Formula & Space group & Functional & Remark & Result \\
\hline
wurtzite-derived Zn$_{3}$MoN$_{4}$ & - & r²SCAN & - & unit-cell volume 194.3 Å³; number of formula units Z 2; volume per atom 12.14 Å³ \\
CoNi$_{7}$ & Fm$\bar{3}$m, cubic & r²SCAN & - & unit cell volume 338.6 Å³; number of formula units Z 4 \\
TaPt$_{2}$S$_{3}$Se$_{3}$ & P3m1, trigonal & rVV10 & - & volume of the unit cell 191.1 Å³; number of formula units Z 1 \\
CaSc$_{2}$Ir$_{3}$ & P4/mmm, tetragonal & HSE12s & - & unit cell volume (Z = 1) 104.4 Å³ \\
tetragonal SrTiO$_{3}$ & I4/mcm, tetragonal & LDA & - & unit cell volume (20 atoms) 229.0 Å³ \\
In3C2 & Pmmm & r²SCAN & - & cell volume V 1077 Å³; number of atoms in the cell 55 \\
NiRu$_{7}$ & Fm$\bar{3}$m, cubic & r²SCAN & - & volume of the unit cell (32 atoms) 424.8 Å³ \\
Rh$_{4}$Pt$_{5}$ & I4/mmm, tetragonal & PBEsol & - & cell volume 258.2 Å³; number of atoms in the cell 18 \\
orthorhombic GeZnSnO4 & Pmma, orthorhombic & MACE-MPA-0 (machine-learned potential) & - & conventional cell volume (14 atoms) 189.0 Å³ \\
Li$_{2}$LaSn & Fm$\bar{3}$m, cubic & r²SCAN & - & unit cell volume 347.5 Å³; number of atoms in the cell 16; volume per atom 21.72 Å³ \\
V$_{4}$WCr$_{5}$ & P4/mmm, tetragonal & r²SCAN & - & volume of the unit cell (10 atoms) 128.7 Å³ \\
CaZn2N2 & P-3m1 & AM05 & - & cell volume 60.40 Å³; number of atoms in the cell 5 \\
Sr$_{2}$AlWO$_{6}$ & I4/mmm, tetragonal & r2SCAN+U & - & cell volume V 234.0 Å³; number of formula units Z 2 \\
LaYO$_{3}$ & R$\bar{3}$, rhombohedral & optPBE-vdW & - & unit cell volume (hexagonal axes) 489.9 Å³; number of atoms in the cell 30; volume per atom 16.33 Å³ \\
Rb$_{2}$Cu$_{3}$F$_{8}$ & C2/m, monoclinic & r²SCAN & - & cell volume (Z = 2) 425.1 Å³ \\
Rb$_{3}$TaO$_{4}$ & I$\bar{4}$2m, tetragonal & r²SCAN & - & conventional cell volume (16 atoms) 362.2 Å³; volume per atom 22.64 Å³ \\
La$_{2}$O$_{2}$Te & I4/mmm, tetragonal & LAK & - & unit cell volume (10 atoms) 233.5 Å³ \\
Sc$_{4}$InN$_{5}$ & C2/m, monoclinic & r2SCAN+D3(BJ)-ATM & - & cell volume 230.9 Å³; number of formula units Z 2 \\
YTi$_{3}$O$_{6}$ & R3, rhombohedral & r²SCAN & - & unit cell volume (hexagonal axes, 30 atoms) 336.6 Å³ \\
PbSnO$_{3}$ & R$\bar{3}$, rhombohedral & HSE06 & doubtful: it relaxed to a cell whose proportions differ from the given one's by over 8% & unit cell volume (hexagonal axes, Z = 6) 580.2 Å³; volume per atom 19.34 Å³ \\
orthorhombic V7WCN5 & Amm2, orthorhombic & PBE & - & unit cell volume (Z = 2) 278.4 Å³ \\
Sc3Mo & Pnma & r²SCAN & - & unit cell volume (16 atoms) 354.2 Å³; volume per atom 22.14 Å³ \\
Al$_{35}$SbB$_{12}$N$_{48}$ & P1, triclinic & r²SCAN & - & unit-cell volume (Z = 1) 935.0 Å³ \\
FeCu$_{2}$Ga$_{3}$ & P4/mmm, tetragonal & r²SCAN & - & unit cell volume (6 atoms) 75.79 Å³ \\